| Compound | Space group | Functional | Result |
|---|---|---|---|
| orthorhombic SrCeO2I | Cmcm | r2SCAN+U | nearest neighbours (Ce–O) 2.29 Å; nearest neighbours (Sr–O) 2.45 Å; nearest neighbours (Sr–I) 3.74 Å |
| hexagonal Y3Mg3RhZn2 | P-62m | r²SCAN | nearest neighbours (Mg–Rh) 2.75 Å; nearest neighbours (Mg–Zn) 2.87 Å; nearest neighbours (Y–Rh) 2.96 Å |
| cubic perovskite EuPdH3 | - | r²SCAN | nearest neighbours (Pd–H) 1.89 Å; nearest neighbours (Eu–H) 2.68 Å |
| orthorhombic Co2Cr3O12 | Pbcn | r2SCAN+U | nearest neighbours (Cr–O) 1.62 Å; nearest neighbours (Co–O) 1.85 Å |